1. Ni-In compound Ni3In (#221), +2% uniaxial strain along [110], other dimensions held: GGA-PBEsol softest optical mode frequency at q = 0 (negative if unstable) 121.3 cm^-1
2. barium gallium oxide BaGa4O7 (#15), (110) surface plane: r²SCAN γ_surf 1.07 J m-2
3. Y-Sc-Mg compound Y2ScMg6 (#191): r²SCAN first-neighbor distance r(Mg–Mg) 2.93 Å, first-neighbor distance r(Sc–Sc) 3.28 Å, first-neighbor distance r(Y–Y) 3.28 Å
4. Ir-Pt-Al compound IrPtAl2 (#65): r²SCAN calculated energy gap 0.00 eV
5. gallium aluminum oxide GaAlO3 (#33), gallium interstitial (Ga(i)): r2SCAN with HSE06 band edges number of unpaired electrons in the +3 charge state 0.00, number of unpaired electrons in the +2 charge state 1, number of unpaired electrons in the +1 charge state 0.00
6. Zr-Ti-Co compound ZrTiCo2 (#63): r²SCAN average Bader charge of Zr 1.37 e, average Bader charge of Ti 1.29 e, average Bader charge of Co -1.33 e
7. Mg-Y-Ag-Cu compound MgYAgCu (#216): PET-OMat-S (machine-learned potential) softest optical mode frequency at q = 0 (negative if unstable) 68.72 cm^-1
8. YRhPt2Ge2 (P-3m1): r²SCAN absorption cross section per unit volume of a small sphere in water from 400 to 700 nm 20 μm²/μm³, absorption cross section per unit volume of a small sphere in water from 700 to 1350 nm 4.8 μm²/μm³